First-principles data

| Crystal | Space group | Functional | Cell volume V (Z = 4) [Å³] | Volume per atom [Å³] |
|---|---|---|---|---|
| Er3Cu2Ga3 | Cmcm | DFT-r2SCAN | 617.6 | 19.30 |